DFT results

With r²SCAN+rVV10, we obtain for C17H14BrMnN2O4S (space group P-1) a 2p-projected electron count per C site in the occupied bands of 2.6, a DOS-weighted average of E − E_VBM over occupied C 2p states of -5.56 eV, a 2p-projected electron count per O site in the occupied bands of 4.3, a DOS-weighted average of E − E_VBM over occupied O 2p states of -6.09 eV, a 3p-projected electron count per S site in the occupied bands of 3.9 and a DOS-weighted average of E − E_VBM over occupied S 3p states of -2.86 eV.